| Crystal | Symmetry | Method | Result |
|---|---|---|---|
| tetragonal Th$_4$AsP$_3$Te$_4$ | I$\bar{4}$2m | SevenNet-l3i5 (machine-learned potential) | unit cell volume (24 atoms) 640.7 Å³; volume per atom 26.69 Å³ |
| rhombohedral ordered Hf$_{0.75}$Ti$_{0.25}$N | R$\bar{3}$m | DFT (r2SCAN) | cell volume V (hexagonal axes) 266.4 Å³; number of atoms in the cell 24; volume per atom 11.10 Å³ |